Simulation summary

Bi$_{4}$SiS$_{7}$ (space group P$\bar{3}$m1) by BSE on r2SCAN => linear dichroism at the S 1s absorption edge 0.18 Mb, energy of the first S K-edge peak below the conduction band minimum (BSE) -0.9 eV